First-principles data

Task: estimate the rev-vdW-DF2 result for orthorhombic SnO (tin monoxide) (Cmc2_1).
Answer: volume of the unit cell (Z = 8) 287.8 Å³ and volume per atom 17.99 Å³